{"formula": "melt-quenched amorphous Si18.6Al10.2Mg10.2Sr5.3O31.2N24.5", "xc": "r2SCAN+rVV10", "remark": "a learned potential made the glass", "harmonic heat capacity (100 K) [J/(g K)]": 0.226, "harmonic heat capacity (150 K) [J/(g K)]": 0.372, "harmonic heat capacity (200 K) [J/(g K)]": 0.497, "harmonic heat capacity (250 K) [J/(g K)]": 0.600, "harmonic heat capacity (300 K) [J/(g K)]": 0.683, "harmonic heat capacity (400 K) [J/(g K)]": 0.800}
{"formula": "N2OSnTi4", "sg": "P-6m2, hexagonal", "xc": "r2SCAN", "remark": "metallic, and in good metals electrons carry most of the heat", "electronic thermal conductivity by Wiedemann Franz at 300 K (PBEsol) [W/(m K)]": 27, "bulk over shear modulus": 1.84, "longitudinal sound speed [km/s]": 7.34, "transverse sound speed [km/s]": 4.12, "mean sound speed [km/s]": 4.59, "Debye temperature [K]": 597, "minimum lattice thermal conductivity [W/(m K)]": 1.7}
{"formula": "IrO6Y3", "sg": "R-3, rhombohedral", "case": "oxygen-site fluorine, 18f position, fractional coordinates 0.04, 0.21, 0.4, synthesis conditions most favouring the defect", "xc": "r2SCAN with HSE06 band edges", "formation energy with Fermi level at valence band top (charge +1) [eV]": 0.53, "formation energy with Fermi level at valence band top (charge 0) [eV]": 2.38, "formation energy with Fermi level at valence band top (charge -1) [eV]": 4.25}
{"formula": "InO6PtSr2", "sg": "P2_1/c, monoclinic", "xc": "r2SCAN", "states at the Fermi level [per eV per atom]": 0.50}
{"formula": "C24H24O2S6", "sg": "P-1, triclinic", "xc": "r2SCAN+rVV10", "distance to the next valence band [eV]": 0.86}
{"formula": "BrINi", "sg": "P6_3mc, hexagonal", "xc": "r2SCAN+U+rVV10", "distance to the next valence band of its spin [eV]": 0.00}
{"formula": "Rb2S7Sb4", "sg": "P-1, triclinic", "xc": "r2SCAN+rVV10", "elastic constant (C24) [GPa]": -5.0, "elastic constant (C25) [GPa]": 1.3, "elastic constant (C26) [GPa]": 5.2, "elastic constant (C34) [GPa]": -3.0, "elastic constant (C35) [GPa]": 2.0, "elastic constant (C36) [GPa]": -3.5}
{"formula": "TlTcBr6", "sg": "C2/m", "xc": "r2SCAN+rVV10", "exfoliation energy [meV/Å²]": 15.1, "exfoliation energy [meV/atom]": 82, "layer ionisation energy [eV]": 6.35, "layer electron affinity [eV]": 5.85}
{"formula": "monolayer antimonene supported on Sn(100)", "xc": "r2SCAN+rVV10", "unrelaxed work of separation [J/m²]": 0.452, "spacing [Å]": 3.09, "work function of the contact [eV]": 4.17, "change of vacuum level on adding the sheet [eV]": 0.0152}
{"formula": "BeGeN2", "sg": "Pna2_1, orthorhombic", "case": "cobalt interstitial", "xc": "the study of a defect (r2SCAN, against HSE06's band edges)", "defect's formation energy in mid-gap, under the growth that favours it [eV]": 5.87, "interstitial's formation energy in mid-gap, from its element [eV]": 5.66}
{"formula": "AgCuSnTe4Zn", "sg": "I-4, tetragonal", "case": "missing tellurium atom, at the chemical potential limit most favorable to the defect", "xc": "r2SCAN+rVV10 with HSE06 band edges", "remark": "further charges may be stable", "formation energy with Fermi level at valence band top (charge 0) [eV]": 1.76}
{"formula": "BaSnPbO3", "sg": "Cc", "xc": "BEEF-vdW", "volume [Å³/atom]": 23}
{"formula": "CuC6N2H4SCl", "sg": "Ima2, orthorhombic", "xc": "r2SCAN+rVV10", "quadrupole coupling size (N) [MHz]": 2.37, "highest NQR line (N) [MHz]": 2.32, "field gradient Vzz (S) [×10²¹ V/m²]": 22.2, "field gradient's asymmetry (S)": 0.46, "quadrupole coupling size (S) [MHz]": 37.2, "highest NQR line (S) [MHz]": 19.2}
{"formula": "Ba2O6TcTh", "sg": "Fm-3m, cubic", "xc": "HSE06", "calculated band gap [eV]": 2.7}
{"formula": "F6NiPb", "sg": "R-3, rhombohedral", "case": "(0001)-oriented surface, top layer a half-occupied layer of Ni, then 3 F, from the bulk band edges", "xc": "HSE06", "surface ionization energy [eV]": 10.1}
{"formula": "CGaZr3", "sg": "Pm-3m, cubic", "xc": "PET-OMat-S (machine-learned potential)", "remark": "without LO-TO splitting", "highest zone-center phonon [cm-1]": 593}
{"formula": "Au2BiPd3", "sg": "P-3m1, trigonal", "xc": "r2SCAN", "mean Bader charge (Pd) [e]": -0.09, "mean Bader charge (Au) [e]": -0.21, "mean Bader charge (Bi) [e]": 0.69}
{"formula": "CaCu2Sn2", "sg": "C2/m, monoclinic", "xc": "r2SCAN", "interband ε2 (3 eV)": 18, "interband ε2 (5 eV)": 6.5}
{"formula": "C11H15N3OS", "sg": "P-1", "xc": "r2SCAN+rVV10", "hole mass (at 7° from a) [m_e]": 2.5, "hole mass (at 8° from the normal to the ac plane) [m_e]": 14, "hole mass (at 2° from the normal to the ab plane) [m_e]": 24}
{"formula": "Cs2HgS8Sn3", "sg": "P2_12_12_1, orthorhombic", "xc": "r2SCAN+rVV10", "energy above hull [meV/atom]": 3, "cohesive energy [eV/atom]": 3.42, "density [g/cm³]": 4.25, "formation energy with spin-orbit coupling [eV/atom]": -0.752, "expt.": "density = 4.231 g/cm³ (orthorhombic, X-ray)"}
{"formula": "CuZn2O3", "sg": "Pm", "xc": "r2SCAN", "formation energy [eV/atom]": -1.3}
{"formula": "AuY2Zn2", "sg": "C2/m, monoclinic", "xc": "r2SCAN", "width of hyperbolic range [eV]": 0.00, "mean interband ε2 from 800 to 2500 nm": 45}
{"formula": "Ce3MnC3", "sg": "Cmcm", "xc": "r2SCAN", "volume [Å³/atom]": 17}
{"formula": "GaN/In0.1875Al0.6875Ga0.125N heterostructure, (0001) orientation, at the in-plane lattice constant of GaN", "xc": "HSE06+SOC", "electron barrier from the first layer into the second [eV]": 0.234, "calculated first layer's gap [eV]": 3.223, "calculated second layer's gap [eV]": 3.781}